First-principles data

According to r2SCAN+rVV10 with HSE06 band edges, a Bi2Te3/PtS2 van der Waals heterostructure has a barrier height for electrons going from PtS2 to Bi2Te3 of -0.861 eV.

According to r²SCAN, Hf3SnSe7Te (P3m1) has a density of states within about 0.4 eV of the Fermi energy of 0.151 states/eV per atom.

At the r2SCAN with HSE06 band edges level, an AuGa2/BP(001) stack (remark: this method failed a lab check: a barrier's change between two contacts on one III–V crystal; this method failed a lab check: a barrier's change between two nitrides or other such compounds on Si or Ge) shows an n-type SBH of 0.905 eV and a p-type SBH of 1.04 eV.

At the r²SCAN level, tetragonal NiScON (P4/mmm) (300 K) shows a heat-carrier mean free path (median) of 200 nm, a median phonon group velocity (heat-carrying modes) of 4.5 km/s and a median lifetime of the phonons responsible for heat conduction of 39 ps.

According to r²SCAN, La2YMg6 (P6/mmm) has a 450 nm reflectance of 65 %, a 550 nm reflectance of 70 %, a 633 nm reflectance of 66 % and a 650 nm reflectance of 66 %.

According to r²SCAN, amorphous Ta67N33 (remark: a learned potential made the glass; some cells are partly ordered) has a Kubo-Greenwood resistivity at 300 K of 222 uOhm cm.

According to r2SCAN+U and HSE06, orthorhombic LaMoO4 (Cmcm) has a frequency of the strongest IR mode of 316 1/cm, an infrared intensity I_IR of the strongest IR-active phonon of 2590 km/mol, a total intensity of the IR-active modes of 6860 km/mol and a highest LO frequency of the IR-active modes of 903 1/cm.

According to r²SCAN, the orthorhombic Ba3In4Sn4(001) surface (Immm) (Sn-terminated, with 2 In beneath) has a half the trace of the surface stress tensor (tensile positive) of 1.4 N/m.

According to r²SCAN, La3Pd2Ge2 (Immm) has a net magnetic moment μ of 0.0 μB/atom.

According to r²SCAN, Sr2MgPd4Ga3 (P-4m2) has a ⟨q_Bader⟩(Sr) of 1.40 e, a ⟨q_Bader⟩(Mg) of 1.47 e, a ⟨q_Bader⟩(Pd) of -1.14 e and a ⟨q_Bader⟩(Ga) of 0.09 e.

According to HSE, monoclinic Lu5Y6CuO18 (Cm) has a computed lowest direct bandgap of 2.11 eV and a computed band-gap energy (incl. SOC) of 2.08 eV.

According to SCAN+rVV10, tetragonal Pt2Si3 (P-4c2) has a density of states within about 0.4 eV of the Fermi energy of 0.374 states/eV per atom.

According to HSE, K4Er3ScO8 (R-3m) (remark: 4f levels left out) has a computed E_gap of 5.5 eV.

According to r²SCAN, tetragonal Ir4PdAl5 (P4/mmm) has a modulus of rigidity of 118 GPa, a Young's modulus (Y) of 301 GPa, a lateral contraction ratio ν of 0.28, a calculated density of 12.3 g/cc, a bulk modulus of 228 GPa and an A^U of 0.34.

According to r2SCAN+U, monoclinic Ba3PaV2O9 (Cm) has a hole effective mass along a of 1.4 m_0, a m*_h,b of 3.8 m_0 and a hole effective mass along c of 6.9 m_0.

According to r2SCAN+U, ferrobustamite (Ca5FeSi6O18) has a root mean square displacement (RMSD) of Si along the crystallographic a axis at 298 K of 0.065 Å, a √⟨u_b²⟩ of Si at 298 K of 0.070 Å, a √⟨u_c²⟩ of Si at 298 K of 0.070 Å, a root mean square displacement (RMSD) of O along the crystallographic a axis at 298 K of 0.091 Å, a √⟨u_b²⟩ of O at 298 K of 0.092 Å and a √⟨u_c²⟩ of O at 298 K of 0.099 Å.

At the GGA-PBEsol level, orthorhombic HfPtCo2Ni2 (Imm2) (SL with (m, n) = (3, 3)) shows a volume of 12 Å^3/atom.

According to r²SCAN, tetragonal AgInSiS4 (I-4) has a K_0 of 38 GPa.

According to r2SCAN+U+rVV10 shifted to the HSE06 gap, trigonal Rb3LiMn2Br8 (P-3m1) has a n(E ⊥ c) at 589 nm of 1.74 and a n (E ∥ c, λ = 589 nm) of 1.77.

At the GGA-PBEsol level, MgSc2HfO6 (R-3) shows a static ε_r of 16.

According to RPA@r2SCAN, tetragonal titanium disulfide (TiS2) (P42/mnm) has a formation energy from the elements of -1.4 eV atom⁻¹. When TiS2 (A (low-temperature solid), P-3m1) is measured, the formation enthalpy is -407.1 kJ/mol (298 K).

According to r2SCAN+rVV10, La4PCl5 (C2/m) has a resistivity–mean free path product along the worst axis of 220 ×10⁻¹⁶ Ω m².

At the r2SCAN+rVV10 level, trigonal CdZn4Te5 (P3m1) (300 K) shows a κ_L along a of 6.8 W/mK, a LTC along the b-axis of 6.8 W/mK and a phonon thermal conductivity parallel to c of 4.0 W/mK.

According to HSE06 + SOC, valence-band holes in monoclinic Bi2MgO4 (C2/m) has a thermopower at 300 K for a doping level of 1e+18 cm⁻³ of 625 μV/K, a thermopower at 300 K for a doping level of 1e+19 cm⁻³ of 427 μV/K, a thermopower at 300 K for a doping level of 1e+20 cm⁻³ of 235 μV/K and a thermopower at 300 K for a doping level of 1e+21 cm⁻³ of 79 μV/K.

At the optB88-vdW level, tetragonal AlBAs2 (P-4m2) (+0.75% (001) biaxial strain) shows a volume of 19 Å^3/atom.

At the r²SCAN level, tetragonal dimolybdenum nitride ([110]–[001] shear strain: +3.6%) shows an average nearest-neighbor distance of 2.095 Å, a shortest N–neighbor distance in the first coordination shell of 2.095 Å and a maximum first-shell N–neighbour separation r_max of 2.134 Å.

At the r²SCAN level, tetragonal Y5Au2Sn (I4/mcm) shows a bare intraband plasma frequency ħω_p of 2.25 eV, a lowest of the three principal unscreened plasma energies of 2.02 eV, a ħω of the lowest plasmon of 12.43 eV, a LSPR quality factor −ε′/ε″ (λ = 633 nm) of 0.29, an α_s (opaque sample) of 46 % and a daylight transmittance of a 10 nm film of 39 %.

At the r²SCAN level, orthorhombic Sr3Zn8In3 (Immm) shows a C44 of 33.6 GPa, a C55 of 23.2 GPa and a C66 of 36.4 GPa.

At the r2SCAN+rVV10 level, orthorhombic Cs4Cu2BiAs (Amm2) shows a nearest-neighbour Cu–As distance of 2.30 Å, a nearest-neighbour Cu–Bi distance of 2.60 Å and a nearest-neighbour Cs–Cu distance of 3.60 Å.

According to LDA, SnZn4Se4Te (R3m) (remark: doubtful: it includes the strain energy of another functional's geometry) has a formation energy from the elements of -0.3 eV atom⁻¹.

At the vdW-DF3-opt2 level, trigonal SrRu2O6 (P-31m) shows a lowest zone-center optical phonon frequency (negative if imaginary) of 103.6 1/cm.

According to r2SCAN+rVV10, rhombohedral ScTlPo2 (R-3m) has a real permittivity ε′ at 633 nm of 18 and an imaginary part of the dielectric function at 633 nm of 8.9.